According to r²SCAN, LaYCrN4 (space group P21/m) has a stiffness coefficient c44 of 41.7 GPa, a stiffness coefficient c55 of 67.9 GPa, a stiffness coefficient c66 of 11.4 GPa, a stiffness coefficient c15 of -35.6 GPa, a stiffness coefficient c25 of -6.4 GPa and a stiffness coefficient c35 of -14.1 GPa. At the r²SCAN level, Co3RuGa4 (space group Pmmm) shows a stiffness coefficient c44 of 86.6 GPa, a stiffness coefficient c55 of 117 GPa and a stiffness coefficient c66 of 123 GPa. At the r²SCAN+rVV10 level, monoclinic Sn2K2Se5 (space group C2/c) shows a stiffness coefficient c44 of 12.9 GPa, a stiffness coefficient c55 of 16.9 GPa, a stiffness coefficient c66 of 19.0 GPa, a stiffness coefficient c15 of -0.9 GPa, a stiffness coefficient c25 of 0.7 GPa and a stiffness coefficient c35 of -0.7 GPa. According to r²SCAN+rVV10, WOBr4 (space group I4) has a stiffness coefficient c11 of 21.9 GPa, a stiffness coefficient c12 of 12.0 GPa, a stiffness coefficient c13 of 8.8 GPa, a stiffness coefficient c33 of 77.6 GPa, a stiffness coefficient c44 of 9.7 GPa and a stiffness coefficient c66 of 16.4 GPa. At the r²SCAN level, tetragonal AlCu2AgSe4 (space group I-42m) shows a stiffness coefficient c11 of 74.7 GPa, a stiffness coefficient c12 of 68.4 GPa, a stiffness coefficient c13 of 61.1 GPa, a stiffness coefficient c33 of 74.9 GPa, a stiffness coefficient c44 of 16.7 GPa and a stiffness coefficient c66 of 25.4 GPa. At the r²SCAN level, tetragonal InZr6Hf (space group P4/mmm) shows a stiffness coefficient c11 of 124 GPa, a stiffness coefficient c12 of 85.3 GPa, a stiffness coefficient c13 of 78.3 GPa, a stiffness coefficient c33 of 132 GPa, a stiffness coefficient c44 of 60.2 GPa and a stiffness coefficient c66 of 71.0 GPa. According to r²SCAN, LaSeS (space group P21/c) has a stiffness coefficient c46 of 1.9 GPa. According to r²SCAN, rhombohedral HfLaP2 (space group R-3m) has a stiffness coefficient c11 of 187 GPa, a stiffness coefficient c12 of 52.8 GPa, a stiffness coefficient c13 of 78.9 GPa, a stiffness coefficient c33 of 184 GPa, a stiffness coefficient c44 of 90.4 GPa and a stiffness coefficient c14 of 30.5 GPa. At the r²SCAN level, monoclinic NdRbP4O12 (space group C2/c) shows a stiffness coefficient c11 of 81.3 GPa, a stiffness coefficient c12 of 0.1 GPa, a stiffness coefficient c13 of 12.9 GPa, a stiffness coefficient c22 of 57.0 GPa, a stiffness coefficient c23 of 25.6 GPa and a stiffness coefficient c33 of 86.1 GPa. According to r²SCAN+rVV10, Rb2KAlAs2 (space group Ibam) has a stiffness coefficient c44 of 9.4 GPa, a stiffness coefficient c55 of 16.2 GPa and a stiffness coefficient c66 of 10.0 GPa. According to r²SCAN, monoclinic AuPt2Pd4 (space group C2/m) has a stiffness coefficient c44 of 69.8 GPa, a stiffness coefficient c55 of 40.1 GPa, a stiffness coefficient c66 of 76.7 GPa, a stiffness coefficient c15 of -20.9 GPa, a stiffness coefficient c25 of 5.2 GPa and a stiffness coefficient c35 of 18.4 GPa. At the r²SCAN level, Ca2IrSn2 (space group C2/m) shows a stiffness coefficient c11 of 94.5 GPa, a stiffness coefficient c12 of 38.2 GPa, a stiffness coefficient c13 of 40.3 GPa, a stiffness coefficient c22 of 104 GPa, a stiffness coefficient c23 of 49.7 GPa and a stiffness coefficient c33 of 99.0 GPa. At the r²SCAN level, Sr2EuCu2NbO8 (space group I4/mcm) shows a stiffness coefficient c11 of 302 GPa, a stiffness coefficient c12 of 104 GPa, a stiffness coefficient c13 of 77.0 GPa, a stiffness coefficient c33 of 201 GPa, a stiffness coefficient c44 of 59.3 GPa and a stiffness coefficient c66 of 105 GPa. According to r²SCAN+U, Sr2Ni(SeO3)3 (space group P-1) has a stiffness coefficient c44 of 27.8 GPa, a stiffness coefficient c55 of 34.0 GPa, a stiffness coefficient c66 of 27.6 GPa, a stiffness coefficient c14 of 0.8 GPa, a stiffness coefficient c15 of -0.5 GPa and a stiffness coefficient c16 of 2.4 GPa. According to r²SCAN, orthorhombic PtPd4Sr (space group Cmmm) has a stiffness coefficient c11 of 173 GPa, a stiffness coefficient c12 of 93.2 GPa, a stiffness coefficient c13 of 91.1 GPa, a stiffness coefficient c22 of 202 GPa, a stiffness coefficient c23 of 101 GPa and a stiffness coefficient c33 of 244 GPa. At the r²SCAN+rVV10 level, monoclinic InGeF3 (space group P21/m) shows a stiffness coefficient c44 of 0.1 GPa, a stiffness coefficient c55 of 7.9 GPa, a stiffness coefficient c66 of 16.4 GPa, a stiffness coefficient c15 of -1.0 GPa, a stiffness coefficient c25 of -0.6 GPa and a stiffness coefficient c35 of 2.5 GPa.